Simulation summary

PBEsol+DMFT run on Sc₃Ru₃Ge₂Si (P-62m), (10-10) surface, 12.0 Å film finished: electronic heat capacity coefficient = 12.816 mJ/(mol K²)
PBEsol+DMFT run on TiPd₂ (I4/mmm) finished: electronic heat capacity coefficient = 5.160 mJ/(mol K²)